La2NiRh3As4 (P-4m2, tetragonal)
functional: DFT (r2SCAN)
volume-normalized absorption cross section of a small nanosphere in water (400–700 nm): 18 μm²/μm³
volume-normalized absorption cross section of a small nanosphere in water (700–1350 nm): 7.8 μm²/μm³